Compound  Space group  System  Theory  Result
monoclinic Sr₂NbN₃  C2/c  valence-band holes  HSE06 with spin–orbit coupling  S (600 K, doping 1e+18 cm⁻³) 741 μV/K; S (600 K, doping 1e+19 cm⁻³) 543 μV/K; S (600 K, doping 1e+20 cm⁻³) 346 μV/K; S (600 K, doping 1e+21 cm⁻³) 158 μV/K
CaGe4O9  C2  interstitial Ge  r²SCAN with HSE06 band edges  N_unpaired (q = +4) 0.00; N_unpaired (q = +2) 0.00; N_unpaired (q = +1) 1; N_unpaired (q = 0) 0.00; N_unpaired (q = -2) 0.00
tetragonal Zn₃BeTe₄  I-42m  -  r²SCAN  mass density 5.51 g/cm3; energy above the lowest-energy combination of other phases 7 meV/atom; E_coh 2.69 eV/atom
orthorhombic ordered Sn₀.₂₅Ge₀.₇₅Se₀.₇₅Te₀.₂₅  Amm2  -  B3LYP  computed energy band gap 1.04 eV
Y2ScGa6  P6/mmm  -  r²SCAN  atomic volume 20.1 A^3/atom
orthorhombic Mn₅CuAl₆  Cmmm  -  r²SCAN  elastic tensor component C11 199 GPa; elastic tensor component C12 43.8 GPa; elastic tensor component C13 77.4 GPa; elastic tensor component C22 200 GPa; elastic tensor component C23 79.7 GPa; elastic tensor component C33 124 GPa
Au2BrI  P-421m  at 0.5 GPa  DFT-LDA  lowest zone-center optical phonon frequency (negative if imaginary) 11.28 cm^-1
rhombohedral ZnGaAsS  R3m  600 K  r²SCAN  frequency below which phonons contribute 50% of κL 51 cm^-1; frequency below which phonons contribute 90% of κL 105 cm^-1